Calculated properties

At the vdW-DF level, Ag₃In (P3̄m1) shows a unit-cell volume of 84.55 Å³, a number of formula units Z of 1 and a volume per atom of 21.14 Å³.
According to PET-OMat-S (machine-learned potential), Hf₃SnO₈ (Amm2) has a conventional cell volume of 275.3 Å³ and a number of atoms in the cell of 24.
According to PBEsol, FeRhAl2 (P4/mmm) has a unit cell volume (Z = 1) of 49.08 Å³.
At the r²SCAN+U level, V₃Si₂O₈ (Pc) shows a volume of the unit cell of 263.1 Å³, a number of atoms in the cell of 26 and a volume per atom of 10.12 Å³.
At the r²SCANh level, Rb32HfTi7O32 (P1) shows a unit-cell volume of 1547 Å³, a number of atoms in the cell of 72 and a volume per atom of 21.48 Å³.
According to r2SCAN, Pd₃Cu₂Au₃ (Pmmm) has a cell volume (8 atoms) of 121.0 Å³ and a volume per atom of 15.12 Å³.
At the PBE+D3(BJ) level, NbReS2Te2 (Pm) shows a unit cell volume (12 atoms) of 252.5 Å³ and a volume per atom of 21.04 Å³.
At the r2SCAN level, CaIn₄Ga₂ (Cmmm) shows a volume of the conventional unit cell (14 atoms) of 345.5 Å³ and a volume per atom of 24.68 Å³.
At the SevenNet-0 (machine-learned potential) level, Hf₃SiO (Cmcm) shows a conventional cell volume (20 atoms) of 320.5 Å³ and a volume per atom of 16.03 Å³.
According to SCAN+rVV10, SrGe₂P₂ (C2/m) has a unit cell volume (Z = 2) of 217.8 Å³ and a volume per atom of 21.78 Å³.
At the r2SCAN level, Ni₄BeB₄ (P4̄m2) shows a volume of the unit cell (Z = 1) of 72.18 Å³ and a volume per atom of 8.020 Å³.
At the PBEsol level, Co4Be3As (Im-3m) shows a volume of the unit cell of 148.0 Å³ and a number of atoms in the cell of 16.